Simulation summary

Calculations on NiCoO₂ (R-3m) with PBEsol+DMFT yield an electronic specific heat coefficient C_el/T of 11.952 mJ/(mol K²). Calculations on solid Pd₅Ga₃ with r2SCAN yield a relative volume change upon formation from the pure elements of -11.9 %, an enthalpy of formation of -496.8 kJ/mol, a ΔE vs. competing phases of 10.4 kJ/mol, a Young's modulus (Y) of 119 GPa, a B of 162 GPa and a shear modulus G of 43 GPa. With r2SCAN, we obtain for Mg₂RuAl₃ (P6₃/mmc) a hull distance of 83 meV per atom, a cohesive energy of 3.73 eV per atom, an electronic density of states at the Fermi level N(E_F) of 0.58 per eV per atom, a bare linear specific-heat coefficient γ_b of 8.22 mJ/(mol K²) and a mass per unit volume of 3.82 g/cc. With r2SCAN, we obtain for Ti₁₂ZnAl₃ (P4/mmm) a hull distance of 23 meV per atom, a cohesive energy of 4.51 eV per atom, an electronic density of states at the Fermi level N(E_F) of 0.91 per eV per atom, a bare linear specific-heat coefficient γ_b of 34.1 mJ/(mol K²) and a mass per unit volume of 4.54 g/cc. Calculations on ZnFe₂AsO₄ (C2/c) with r2SCAN+U yield a hull distance of 389 meV per atom, an electronic density of states at the Fermi level N(E_F) of 0.03 per eV per atom, a bare linear specific-heat coefficient γ_b of 0.48 mJ/(mol K²) and a mass per unit volume of 5.77 g/cc. Calculations on Ta₂WMoP₄ (P3m1) with PBEsol+DMFT yield an electronic specific heat coefficient C_el/T of 8.808 mJ/(mol K²). With r2SCAN, we obtain for CaIrInSn (Amm2) a hull distance of 0.0 meV per atom, a cohesive energy of 4.33 eV per atom, an electronic density of states at the Fermi level N(E_F) of 0.40 per eV per atom, a bare linear specific-heat coefficient γ_b of 3.80 mJ/(mol K²), a mass per unit volume of 8.66 g/cc and a ΔE_f with SOC of -0.599 eV per atom. Calculations on Ru₃Zn (P4/mmm) (lattice fixed to that of Co₃Zn) with PBEsol+DMFT yield an electronic specific heat coefficient C_el/T of 9.848 mJ/(mol K²). Calculations on TaTi₂N₃ (R32) with PBEsol+DMFT yield an electronic specific heat coefficient C_el/T of 12.636 mJ/(mol K²). With PBEsol, we obtain for MgLaAuP2 (P3m1) a standard entropy at 298.15 K of 167.15 J/(mol K). With r2SCAN+U, we obtain for SrYFe2O6 (Pmn21) a hull distance of 36 meV per atom, an electronic density of states at the Fermi level N(E_F) of 0.21 per eV per atom, a bare linear specific-heat coefficient γ_b of 4.9 mJ/(mol K²) and a mass per unit volume of 5.59 g/cc. Calculations on RhCuAl₂ (Fm-3m) with PBEsol+DMFT yield an electronic specific heat coefficient C_el/T of 3.264 mJ/(mol K²).